Simulation summary

Zr2ScKO6 (Imm2, No. 44) | AM05 | hole mass (harmonic mean over directions): 1.231 m_e
PtSe2Br6 (P-1, No. 2) | HSE06+D3(BJ) (remark: doubtful) | hole mass (harmonic mean over directions): 0.787 m_e
C7Br9N (Fdd2, No. 43) | rVV10 | hole mass (harmonic mean over directions): 4.029 m_e
delafossite silver aluminate (R-3m, No. 166) | vdW-DF2 (remark: doubtful) | hole mass (harmonic mean over directions): 1.143 m_e
CaTa2O6 (P4/mmm) | r2SCAN (remark: doubtful) | hole mass (harmonic mean over directions): 1.484 m_e
SnZrS2Se2 (P3m1, No. 156), (0001)-plane biaxial strain: +2.4% | LDA | hole mass (harmonic mean over directions): 0.569 m_e
V2TiBaO8 (P-3m1, No. 164) | r2SCAN (remark: doubtful) | hole mass (harmonic mean over directions): 2.172 m_e
C4H10NO5Re (Pca2_1, No. 29), at 1.5 GPa | r2SCAN+D3(BJ) (remark: doubtful) | hole mass (harmonic mean over directions): 6.946 m_e
cesium bismuth telluride (C2/m, No. 12), (100)-plane biaxial strain: -1% | PBEsol (remark: doubtful: the gap is so narrow that the bands may be inverted) | hole mass (harmonic mean over directions): 0.100 m_e
HfSi2O6 (Cm) | r2SCAN | hole mass (harmonic mean over directions): 1.818 m_e
magnesium cyanamide (R-3m, No. 166), uniaxial strain ε = -3% along [0001] | r2SCAN | hole mass (harmonic mean over directions): 1.151 m_e | energy relative to the unstrained cell: 11.24 meV/atom | uniaxial stress, positive in tension: -10.83 GPa
CdNa2GeSe2S2 (C2, No. 5) | PBEsol | hole mass (harmonic mean over directions): 0.790 m_e | shear modulus (Hill average): 11.56 GPa | Young's modulus (Hill average): 30.57 GPa | highest zone-centre vibration of the computed cell: 368.2 cm⁻¹ | energy of mixing from Na2CdGeSe4 and Na2CdGeS4 in the I-42m structure: 3.751 meV/atom | Poisson's ratio (Hill average): 0.323